Computed values

Q: What does r²SCAN + spin-orbit coupling give for electrons in HP2-SiS2 (P21/c)?
A: The 900 K Seebeck coefficient when doped to 1e+18 carriers per cubic centimeter is -656 uV/K, the 900 K Seebeck coefficient when doped to 1e+19 carriers per cubic centimeter is -458 uV/K, the 900 K Seebeck coefficient when doped to 1e+20 carriers per cubic centimeter is -262 uV/K and the 900 K Seebeck coefficient when doped to 1e+21 carriers per cubic centimeter is -86 uV/K.